DFT results

Calculations on Al2PAs (space group R-3m) with PBEsol yield a volume of the conventional unit cell (hexagonal axes, 24 atoms) of 537.1 Å³.
With PBE, we obtain for Ni5Hf (space group F-43m) a cell volume (Z = 4) of 297.6 Å³.
Calculations on SrHOBr (space group P6_3mc) with SevenNet-0 (machine-learned potential) yield a unit cell volume of 167.7 Å³, a number of formula units Z of 2 and a volume per atom of 20.97 Å³.
Calculations on ZrMoTe4 (space group P-6m2) with optB88-vdW yield a conventional cell volume of 178.1 Å³ and a number of atoms in the cell of 6.
Calculations on PdFeCa2H6 (space group P4/mmm) with r2SCAN yield a cell volume V (10 atoms) of 94.40 Å³.
With r2SCAN, we obtain for Cu3AgCo (space group R3m) a unit cell volume (hexagonal axes, 15 atoms) of 190.2 Å³ and a volume per atom of 12.68 Å³.
With r2SCAN, we obtain for Cu3PdLa2Ge4 (space group P-4m2) a volume of the unit cell (Z = 1) of 184.8 Å³.
Calculations on SrCu2Ga (space group R-3m) with PBE yield a unit-cell volume (hexagonal axes, Z = 3) of 256.1 Å³.